| Formula | Symmetry | Theory | Result |
|---|---|---|---|
| Ca2ScNbO6 | Fm-3m | MS-PBEl | unit-cell volume (Z = 4) 526.3 Å³; volume per atom 13.16 Å³ |
| Al1 Mn3 | I4/mmm, No. 139 | r²SCAN | unit-cell volume (Z = 2) 107.0 Å³ |
| Pb2HfSnO6 | P4/mmm | PET-OMAD-S (machine-learned potential) | unit-cell volume 137.0 Å³; number of formula units Z 1; volume per atom 13.70 Å³ |
| In3 Pd2 Pt1 | P-3m1, No. 164 | SevenNet-0 (machine-learned potential) | unit-cell volume (Z = 1) 109.1 Å³ |
| PoGa2Se4 | I4/m | LDA | unit-cell volume (Z = 2) 352.2 Å³; volume per atom 25.15 Å³ |
| Al3 Ho3 Pt2 Si1 | P-62m, No. 189 | PBE | unit-cell volume 178.4 Å³; number of formula units Z 1 |
| Li1 Rh1 Sn1 Zr1 | F-43m, No. 216 | LDA | unit-cell volume (Z = 4) 256.9 Å³; volume per atom 16.06 Å³ |
| Mo2 Si6 Ti1 | C222, No. 21 | BEEF-vdW | unit-cell volume (18 atoms) 246.0 Å³; volume per atom 13.67 Å³ |